compound, space group, system, method, result
CaMoN3, C2/m, at 300 K, r²SCAN, lattice thermal conductivity 7.4 W m-1 K-1; isotopically pure lattice thermal conductivity 7.5 W m-1 K-1; lattice thermal conductivity including grain-boundary scattering (100 nm grains) 5.2 W m-1 K-1; lattice thermal diffusivity 3.4 mm²/s; constant-volume heat capacity 2.18 MJ/(m³ K); heat-capacity-weighted mean anharmonic linewidth relative to frequency (%) 1.9
SiPN3, Cc, temperature: 600 K, r²SCAN, lattice thermal conductivity (κ_l) along [100] 38 W m-1 K-1; lattice thermal conductivity along the b axis 35 W m-1 K-1; c-axis lattice thermal conductivity 41 W m-1 K-1
Ca6S5, C2/m, at 600 K, r²SCAN+rVV10, lattice thermal conductivity 5.5 W m-1 K-1; isotopically pure lattice thermal conductivity 5.6 W m-1 K-1; lattice thermal conductivity including grain-boundary scattering (100 nm grains) 4.0 W m-1 K-1; lattice thermal diffusivity 3.3 mm²/s; constant-volume heat capacity 1.64 MJ/(m³ K); heat-capacity-weighted mean anharmonic linewidth relative to frequency (%) 1.8
beryllium diphosphide, C2/c, temperature: 600 K, r²SCAN, lattice thermal conductivity 34 W m-1 K-1; isotopically pure lattice thermal conductivity 34 W m-1 K-1; lattice thermal conductivity including grain-boundary scattering (100 nm grains) 15 W m-1 K-1; lattice thermal diffusivity 14 mm²/s; constant-volume heat capacity 2.40 MJ/(m³ K); heat-capacity-weighted mean anharmonic linewidth relative to frequency (%) 0.63